DFT results

formula & space group & method & states at the Fermi level [per eV per atom] \\
\hline
La7NiRh4 & Cm & r2SCAN & 0.66 \\